DFT results

## MgZn3TeSe3 (Cm)
DFT (PBEsol) results
average distance from the Zn site to its 4 nearest neighbors: 2.507 Å